Q: What does r2SCAN+rVV10 give for potassium lanthanum copper selenide (KLa2CuSe4) in Cmcm, #63?
A: The formation energy relative to the convex hull is 7 meV per atom, the crystal binding energy relative to isolated atoms is 4.86 eV/atom and the calculated density is 5.10 g/cm³.

Q: What does r2SCAN+rVV10 give for Rb6H2I3Br in C2/m, #12?
A: The formation energy relative to the convex hull is 38 meV per atom, the crystal binding energy relative to isolated atoms is 2.53 eV/atom, the calculated density is 3.38 g/cm³ and the spin-orbit-corrected formation energy per atom is -1.233 eV/atom.

Task: estimate the r2SCAN+U result for neptunium vanadium oxide (NpV2O6) in C2/m, #12.
Answer: formation energy relative to the convex hull 13 meV per atom, calculated density 6.85 g/cm³ and spin-orbit-corrected formation energy per atom -2.894 eV/atom

Task: estimate the DFT (r2SCAN) result for ZnSc2O4 spinel.
Answer: formation energy relative to the convex hull 41 meV per atom, crystal binding energy relative to isolated atoms 6.17 eV/atom and calculated density 4.38 g/cm³

Task: estimate the r2SCAN+rVV10 result for Bi2Sn3Te2S4 in R-3m, #166.
Answer: formation energy relative to the convex hull 55 meV per atom, crystal binding energy relative to isolated atoms 3.37 eV/atom, calculated density 6.32 g/cm³ and spin-orbit-corrected formation energy per atom -0.339 eV/atom

Measurements on ZnSnAs2 (I-42d) find a density of 5.53 g/cm³ (chalcopyrite, pycnometric) and a formation enthalpy of -58.6 kJ/mol.
Q: What does r2SCAN+rVV10 give for chalcopyrite ZnSnAs2 in I-42d, #122?
A: The formation energy relative to the convex hull is 0.0 meV per atom, the crystal binding energy relative to isolated atoms is 3.07 eV/atom, the calculated density is 5.55 g/cm³ and the spin-orbit-corrected formation energy per atom is -0.247 eV/atom.

Measurements on PtS2 (P-3m1) find a cohesive energy of 4.25 eV per atom (heats of formation), a density of 7.66 g/cm³ (298 K) and a formation enthalpy of -26 kcal/mol (298 K).
Task: estimate the DFT (r2SCAN) result for platinum sulfide (PtS2) in Fd-3m, #227.
Answer: formation energy relative to the convex hull 0.0 meV per atom, crystal binding energy relative to isolated atoms 4.31 eV/atom, calculated density 6.89 g/cm³ and spin-orbit-corrected formation energy per atom -0.453 eV/atom

Q: What does DFT (r2SCAN) give for sodium cadmium rhodium fluoride (Na2CdRhF8) in Cmmm, #65?
A: The formation energy relative to the convex hull is 53 meV per atom, the crystal binding energy relative to isolated atoms is 3.66 eV/atom and the calculated density is 4.03 g/cm³.

Experiment gives Sr2GaSbO6 (tetragonal, I4/m) a density of 6.22 g/cm³.
Task: estimate the DFT (r2SCAN) result for Sr2GaSbO6 in Fm-3m, #225.
Answer: formation energy relative to the convex hull 6 meV per atom, crystal binding energy relative to isolated atoms 5.07 eV/atom, calculated density 6.29 g/cm³ and spin-orbit-corrected formation energy per atom -2.460 eV/atom

Q: What does r2SCAN+rVV10 give for Ag2MgBr4 in I-42m?
A: The formation energy relative to the convex hull is 87 meV per atom, the crystal binding energy relative to isolated atoms is 2.91 eV/atom and the calculated density is 4.44 g/cm³.

Q: What does DFT (r2SCAN) give for calcium magnesium indium sulfide (CaMgIn4S8) in R3m, #160?
A: The formation energy relative to the convex hull is 55 meV per atom, the crystal binding energy relative to isolated atoms is 3.74 eV/atom and the calculated density is 3.92 g/cm³.

Task: estimate the r2SCAN+rVV10 result for Ba2SiAs2 in P21/c, #14.
Answer: formation energy relative to the convex hull 0.0 meV per atom, crystal binding energy relative to isolated atoms 4.21 eV/atom and calculated density 4.91 g/cm³

Q: What does DFT (r2SCAN) give for CaS2O7 in P-1, #2?
A: The formation energy relative to the convex hull is 0.0 meV per atom, the crystal binding energy relative to isolated atoms is 4.71 eV/atom and the calculated density is 2.13 g/cm³.

Task: estimate the DFT (r2SCAN) result for Sr(AsF6)2 in I-42d, #122.
Answer: formation energy relative to the convex hull 0.0 meV per atom, crystal binding energy relative to isolated atoms 3.93 eV/atom and calculated density 2.98 g/cm³

Task: estimate the DFT (r2SCAN) result for NaCa2LaS4 in P2/m.
Answer: formation energy relative to the convex hull 23 meV per atom, crystal binding energy relative to isolated atoms 4.90 eV/atom and calculated density 3.19 g/cm³

Task: estimate the r2SCAN+U+rVV10 result for TlCrGe2Br8 in P-3, #147.
Answer: formation energy relative to the convex hull 41 meV per atom, calculated density 4.95 g/cm³ and spin-orbit-corrected formation energy per atom -0.725 eV/atom

Task: estimate the DFT (r2SCAN) result for BaW2TeO9 in P21.
Answer: formation energy relative to the convex hull 8 meV per atom, crystal binding energy relative to isolated atoms 5.81 eV/atom, calculated density 7.02 g/cm³ and spin-orbit-corrected formation energy per atom -2.268 eV/atom

Task: estimate the r2SCAN+rVV10 result for Ho3NTe3 in P21/c, #14 (remark: 4f levels left out).
Answer: formation energy relative to the convex hull 3 meV per atom, calculated density 7.71 g/cm³ and spin-orbit-corrected formation energy per atom -1.777 eV/atom

Task: estimate the r2SCAN+rVV10 result for Cs2ZrI2Br4 in I4/mmm, #139.
Answer: formation energy relative to the convex hull 7 meV per atom, crystal binding energy relative to isolated atoms 3.59 eV/atom, calculated density 4.52 g/cm³ and spin-orbit-corrected formation energy per atom -1.760 eV/atom

Task: estimate the DFT (r2SCAN) result for Li2Yb5O4(BO3)3 in P21/m, #11.
Answer: formation energy relative to the convex hull 11 meV per atom, crystal binding energy relative to isolated atoms 6.07 eV/atom, calculated density 6.96 g/cm³ and spin-orbit-corrected formation energy per atom -3.110 eV/atom

Task: estimate the r2SCAN+rVV10 result for SeF in P1, #1.
Answer: formation energy relative to the convex hull 46 meV per atom, crystal binding energy relative to isolated atoms 2.89 eV/atom and calculated density 3.99 g/cm³

Task: estimate the r2SCAN+rVV10 result for RaCdOSe in P63mc, #186.
Answer: formation energy relative to the convex hull 0.0 meV per atom, crystal binding energy relative to isolated atoms 3.95 eV/atom, calculated density 6.83 g/cm³ and spin-orbit-corrected formation energy per atom -1.809 eV/atom

Task: estimate the r2SCAN+U+rVV10 result for cesium manganese indium bromide (CsMnInBr4) in P21/m, #11.
Answer: formation energy relative to the convex hull 57 meV per atom and calculated density 4.26 g/cm³

Task: estimate the r2SCAN+rVV10 result for Na2SrBr2Cl2 in C2/m.
Answer: formation energy relative to the convex hull 92 meV per atom, crystal binding energy relative to isolated atoms 3.60 eV/atom and calculated density 3.01 g/cm³

Q: What does DFT (r2SCAN) give for Rb3DyTa2O8 in P-3m1 (remark: 4f levels left out)?
A: The formation energy relative to the convex hull is 21 meV per atom, the calculated density is 5.75 g/cm³ and the spin-orbit-corrected formation energy per atom is -2.895 eV/atom.

Task: estimate the r2SCAN+rVV10 result for Tm(OH)2Cl in Pnma, #62 (remark: 4f levels left out).
Answer: formation energy relative to the convex hull 0.0 meV per atom and calculated density 5.89 g/cm³

Task: estimate the r2SCAN+rVV10 result for rubidium copper bromide (Rb2CuBr5) in I4mm, #107.
Answer: formation energy relative to the convex hull 33 meV per atom, crystal binding energy relative to isolated atoms 2.80 eV/atom and calculated density 4.04 g/cm³

Q: What does r2SCAN+U give for V3W(PO4)6 in P1, #1?
A: The formation energy relative to the convex hull is 1 meV per atom and the calculated density is 3.39 g/cm³.

Task: estimate the r2SCAN+rVV10 result for rubidium sodium cadmium sulfide (RbNaCd3S4) in Cm, #8.
Answer: formation energy relative to the convex hull 32 meV per atom, crystal binding energy relative to isolated atoms 3.00 eV/atom and calculated density 4.02 g/cm³

Task: estimate the DFT (r2SCAN) result for Li4Sr3Ge2N6 in C2/m.
Answer: formation energy relative to the convex hull 0.0 meV per atom, crystal binding energy relative to isolated atoms 3.94 eV/atom and calculated density 4.46 g/cm³

Experiment gives Ga2Se3 (phase not stated) a cohesive energy of 3.37 eV per atom (heats of formation).
Q: What does r2SCAN+rVV10 give for orthorhombic Ga2Se3 in Imm2, #44?
A: The formation energy relative to the convex hull is 7 meV per atom, the crystal binding energy relative to isolated atoms is 3.52 eV/atom and the calculated density is 5.07 g/cm³.

Q: What does r2SCAN+rVV10 give for Cs2PbMgI6 in Fm-3m?
A: The formation energy relative to the convex hull is 49 meV per atom, the crystal binding energy relative to isolated atoms is 2.81 eV/atom, the calculated density is 4.75 g/cm³ and the spin-orbit-corrected formation energy per atom is -1.251 eV/atom.